| Formula | Symmetry | System | Functional | Remark | Result |
|---|---|---|---|---|---|
| rhombohedral Au4Ca3In | R-3m | - | DFT (r2SCAN) | - | CIE L* 86; a* coordinate in CIELAB color space 1; b* value 5; CIELAB chroma 5 |
| orthorhombic CeS3Y | Pnma | - | DFT (r2SCAN) | - | mean atomic volume 23.0 Å³/atom |
| tetragonal AuCu3Pd12 | P4/mmm | - | DFT (r2SCAN) | - | density of states at the Fermi level with spin-orbit coupling 1.18 per eV per atom |
| orthorhombic MoSi6W2 | C222 | - | DFT (r2SCAN) | without LO-TO splitting | top zone-centre optical mode 423 cm^-1 |
| Zn3BeSe4 | I-42m | Se vacancy | r2SCAN with HSE06 band edges | - | ZPL position for hole capture by a center of charge +1 1.69 eV; Franck-Condon shift dFC for capture of a hole by a center of charge +1 1.17 eV; mean phonon energy Eph for capture of a hole by the +1 charge state 16 meV; lower-bound estimate of the Huang–Rhys parameter S for hole trapping in charge state +1 73.1; classical barrier for nonradiative hole capture in charge state +1 0.06 eV |
| orthorhombic Sc2Se2Te | Immm | (100) face, 3.9 Å thick | DFT (PBEsol) | - | surface formation energy 0.67 J/m² |
| ZrGeSb | P4/nmm | - | PBEsol + spin-orbit coupling | - | a-axis plasma energy 5.0 eV; plasma frequency ωp along c 2.4 eV |
| trigonal Br6KPuSc | P-31c | - | r2SCAN+U | - | magnitude of the Sc spin magnetic moment with spin-orbit coupling 0.28 μ_B; magnitude of the Pu spin magnetic moment with spin-orbit coupling 5.15 μ_B; net spin moment with SOC 5.86 μB per formula unit |
| monoclinic Cd3SSe2 | Cc | - | a thermal average over PBEsol's bands (fitted to HSE06's) | - | conduction-band conductivity mass m*σ based on HSE06 band energies 0.139 m0 |
| Y2RhPt3In2 | P3m1 | - | DFT (r2SCAN) | - | shear modulus G 42.5 GPa; modulus of elasticity 115 GPa; Poisson's ratio (μ) 0.36; ρ 11.4 g/cm3; modulus of hydrostatic compression 132 GPa; Ranganathan–Ostoja-Starzewski anisotropy index 0.09 |
| tetragonal CCo2Ga2Ni4 | P4/mmm | - | hybrid DFT (HSE06) | - | maximum absolute site-projected moment within Co spheres 1.51 μ_B; maximum absolute site-projected moment within Ni spheres 0.73 μ_B |
| beta-selenious anhydride | - | - | the Bethe-Salpeter equation (on r2SCAN's bands, from G0W0's gap) | - | theoretical lowest dipole-allowed excitonic transition energy (using the G_0W_0 gap) 5.09 eV |
| monoclinic Br8Cu2LiRb3 | C2/m | - | r2SCAN+U+rVV10 | - | NN Cu–Br separation 2.31 Å; NN Li–Br separation 2.56 Å; NN Rb–Br separation 3.32 Å |
| orthorhombic Ca3InP3 | Pnma | holes | HSE06 + spin-orbit coupling | - | Seebeck coefficient at 600 K and a carrier concentration of 1e+18 cm⁻³ 570 μV K⁻¹; Seebeck coefficient at 600 K and a carrier concentration of 1e+19 cm⁻³ 373 μV K⁻¹; Seebeck coefficient at 600 K and a carrier concentration of 1e+20 cm⁻³ 190 μV K⁻¹; Seebeck coefficient at 600 K and a carrier concentration of 1e+21 cm⁻³ 61 μV K⁻¹ |
| Sr8Sb5I | I-4 | - | r2SCAN+rVV10 | - | electron effective mass in the ab plane 1.7 m0; c-axis electron effective mass 0.86 m0 |
| trigonal As2GdK2O8Rb | P-3m1 | - | DFT (r2SCAN) | - | electric field gradient (EFG) Vzz at arsenic nuclei -8.63 ×10²¹ V/m²; EFG asymmetry parameter η at the As site 0.00; As quadrupolar coupling constant CQ (absolute value) 64.9 MHz; position of the highest-frequency peak in the arsenic NQR spectrum 32.5 MHz |
| hexagonal Hf2N2Se | P6_3/mmc | -0.8% (0001) biaxial strain | mBJ | - | electron effective mass 0.44 m0 |
| Sc4RhAu2Zn | R-3m | - | DFT (r2SCAN) | - | ε′(633 nm) -2.9; optical dielectric constant (imaginary part, 633 nm) 9.2 |
| tetragonal AlInAs2(112) [zincblende (110)]/tetragonal CdGeAs2(110), coincidence cell 3 | - | - | hybrid DFT (HSE06) | not checked against measurements | valence band offset of AlInAs2 with respect to CdGeAs2 -0.20 eV; conduction band offset of AlInAs2 with respect to CdGeAs2 0.76 eV |
| tetragonal AgCdCuSe4Si | I-4 | cell parameters taken from AgCuZnSiSe4 | PET-OMat-S (machine-learned potential) | - | lowest Γ-point phonon frequency excluding acoustic modes (imaginary reported as negative) 25.05 cm^-1 |
| TlCoNpS3 | Cmcm | - | DFT (r2SCAN) | - | Np 5f orbital occupancy per atom 4.0; DOS-weighted average of E − E_VBM over occupied Np 5f states -1.12 eV; S 3p orbital occupancy per atom 4.5; DOS-weighted average of E − E_VBM over occupied S 3p states -3.36 eV |
| DyNi10Si2 | P4/nmm | - | DFT (r2SCAN) | - | Drude plasma frequency 2.42 eV; Fermi-surface rms average of vF 1.88 ×10⁵ m/s; product of resistivity and mean free path 18.0 ×10⁻¹⁶ Ω m²; smallest intraband plasma frequency 2.04 eV; maximum Drude plasma frequency 2.60 eV; resistivity × MFP along the best axis 16.5 ×10⁻¹⁶ Ω m² |
| phosgenite-type lead carbonate bromide | - | - | DFT (r2SCAN) | - | Br c-axis RMS displacement at 298 K 0.171 Å; u_rms,⊥c(Br, 298 K) 0.137 Å |
| tetragonal CsGe4Li12Na3O16 | I4/m | - | DFT (r2SCAN) | - | average Bader volume of Cs 28.6 Å³; average Bader volume of Na 8.7 Å³; average Bader volume of Li 3.1 Å³; average Bader volume of Ge 8.1 Å³; average Bader volume of O 17.4 Å³ |